FeIr3 (Pm-3m, no. 221) by r2SCAN => unit-cell volume (4 atoms) 55.12 Å³
KCaZr2F11 (P-1, no. 2) by r2SCAN => unit-cell volume (15 atoms) 248.6 Å³
ScZr3Ru4 (R-3m) by PBEsol => unit-cell volume (hexagonal axes, Z = 3) 399.3 Å³
EuIrCuZn (R3m, no. 160) by PBEsol => unit-cell volume (hexagonal axes, Z = 3) 228.7 Å³, volume per atom 19.06 Å³
Fr4ZnP2 (R-3m, no. 166) by r2SCAN => unit-cell volume (hexagonal axes, Z = 3) 953.2 Å³
LiAsSeS (Pm) by r2SCAN => unit-cell volume 83.44 Å³, number of atoms in the cell 4, volume per atom 20.86 Å³
TlAgCd2Se4 (Cm) by r2SCAN => unit-cell volume (16 atoms) 464.8 Å³, volume per atom 29.05 Å³
HfNbO4 (Pmmn, no. 59) by MACE-MPA-0 (machine-learned potential) => unit-cell volume (Z = 2) 133.5 Å³
HfZrAl (P63/mmc, no. 194) by HSE06 => unit-cell volume 121.2 Å³, number of formula units Z 2
Cu3Se2 (R32, no. 155) by PBEsol => unit-cell volume (hexagonal axes, Z = 3) 242.8 Å³
TiHfGe2 (P-6m2, no. 187) by PBE => unit-cell volume (4 atoms) 72.10 Å³, volume per atom 18.02 Å³
ScZrNiSi2 (C2/m) by r2SCAN => unit-cell volume 319.6 Å³, number of atoms in the cell 20
V7Pt (I4/mmm) by PBEsol => unit-cell volume (Z = 2) 209.0 Å³, volume per atom 13.06 Å³
hydrogen (Pa-3, no. 205) by vdW-DF => unit-cell volume (8 atoms) 95.36 Å³
CsMn2B2 (I4/mmm, no. 139) by MACE-MPA-0 (machine-learned potential) => unit-cell volume (Z = 2) 191.7 Å³
Zn2ScAl3O8 (R-3m) by LDA => unit-cell volume (hexagonal axes) 409.0 Å³, number of formula units Z 3